## GaMg$_2$ [P$\bar{6}$2m]
r2SCAN meta-GGA results
total magnetic moment: 0.00 μB/formula unit

## h-MnLuO$_3$ [P6$_3$cm]
PBE+U results
magnetic moment: 1.33 μB/formula unit

## Hf4KNORbSb4 [P4/mmm, no. 123]
r2SCAN meta-GGA results
net magnetic moment: 0.00 μB per formula unit

## Ni$_7$Co$_5$ [C2/m]
TM results
remark: another spin order may be lower
net magnetic moment: 13.04 μB per formula unit

## WLuO$_4$ [P2/c]
r²SCAN+U+rVV10 results
total spin moment: 0.00 μB/formula unit

## AlB2-type YbB$_2$
DFT (PBE) results
magnetic moment per formula unit: 0.00 μB

## ZnInGaSnO6 [R3]
HSE06 hybrid DFT results
total magnetic moment: 0.00 μB/formula unit

## FeOCl [Pmmn]
revPBE results
remark: it relaxed far from the starting structure; in its own antiferromagnetic order
net magnetic moment: 0.00 μB per formula unit